Q: What does DFT-PBEsol give for W<sub>5</sub>TaAs<sub>6</sub> (space group #38)?
A: The cell volume per atom is 16 A^3/atom.